DFT results

| compound | symmetry | case | theory | result |
|---|---|---|---|---|
| hafnon (HfSiO4) | - | N–Ti defect pair (N_{O}–Ti_{Hf}) | r²SCAN | (+3/+2) defect level above the top of the valence band 0.07 eV; (+2/+1) defect level above the top of the valence band 0.53 eV; (+1/0) defect level above the top of the valence band 0.78 eV; (0/-1) defect level above the top of the valence band 1.46 eV; (-1/-2) defect level above the top of the valence band 4.39 eV; (-2/-3) defect level above the top of the valence band 6.23 eV |
| In2AlN3 (indium aluminum nitride) | No. 36 | conduction electrons | HSE06+SOC | S (900 K, doping 1e+18 cm⁻³) -422 μV K⁻¹; S (900 K, doping 1e+19 cm⁻³) -231 μV K⁻¹; S (900 K, doping 1e+20 cm⁻³) -84 μV K⁻¹ |